Calculations on intermetallic V2PdGa (P4/mmm, No. 123) with r2SCAN yield an average QTAIM charge of V of 0.71 e, an average QTAIM charge of Pd of -1.19 e and an average QTAIM charge of Ga of -0.24 e. Calculations on C12H12Eu2O16 (P-1, No. 2) with r2SCAN+rVV10 yield an average QTAIM charge of Eu of 2.23 e, an average QTAIM charge of H of 0.46 e, an average QTAIM charge of C of 0.85 e and an average QTAIM charge of O of -1.26 e. With r2SCAN, we obtain for RaFe2S3 (radium iron sulfide) (Amm2, No. 38) an average QTAIM charge of Ra of 1.60 e, an average QTAIM charge of Fe of 0.89 e and an average QTAIM charge of S of -1.12 e. Calculations on Ca3Sn4Te8 (calcium tin telluride) (C2/m, No. 12) with r2SCAN+rVV10 yield an average QTAIM charge of Ca of 1.46 e, an average QTAIM charge of Sn of 0.77 e and an average QTAIM charge of Te of -0.93 e. With r2SCAN, we obtain for intermetallic Y2Ni3CuSn4 (P-4m2, No. 115) an average QTAIM charge of Y of 1.72 e, an average QTAIM charge of Ni of -0.71 e, an average QTAIM charge of Cu of -0.40 e and an average QTAIM charge of Sn of -0.22 e. Calculations on Cd4SeF6 (R-3m, No. 166) with r2SCAN yield an average QTAIM charge of Cd of 1.38 e, an average QTAIM charge of Se of -0.88 e and an average QTAIM charge of F of -0.77 e. With r2SCAN+rVV10, we obtain for Cs2AgHgCl6 (cesium silver mercury chloride) (I4/mmm, No. 139) an average QTAIM charge of Cs of 0.88 e, an average QTAIM charge of Ag of 0.82 e, an average QTAIM charge of Hg of 0.92 e and an average QTAIM charge of Cl of -0.59 e. Calculations on Sr2BiNiO6 (strontium bismuth nickel oxide) (P2_1/c, No. 14) with r2SCAN+U yield an average QTAIM charge of Sr of 1.63 e, an average QTAIM charge of Bi of 2.54 e, an average QTAIM charge of Ni of 1.50 e and an average QTAIM charge of O of -1.21 e. With r2SCAN, we obtain for YbPdGe (ytterbium palladium germanide) (Imm2, No. 44) an average QTAIM charge of Yb of 1.46 e, an average QTAIM charge of Pd of -0.94 e and an average QTAIM charge of Ge of -0.51 e. With r2SCAN+rVV10, we obtain for iridium disulfide (IrS2) (P-1, No. 2) an average QTAIM charge of Ir of 0.62 e and an average QTAIM charge of S of -0.31 e. With r2SCAN+U, we obtain for Cu2Ti3NbP6O24 (R3, No. 146) an average QTAIM charge of Cu of 0.89 e, an average QTAIM charge of Ti of 2.40 e, an average QTAIM charge of Nb of 2.95 e, an average QTAIM charge of P of 3.91 e and an average QTAIM charge of O of -1.47 e. Calculations on Au2RuBr6 (gold ruthenium bromide) (C2/c, No. 15) with r2SCAN+rVV10 yield an average QTAIM charge of Au of 0.23 e, an average QTAIM charge of Ru of 1.02 e and an average QTAIM charge of Br of -0.25 e.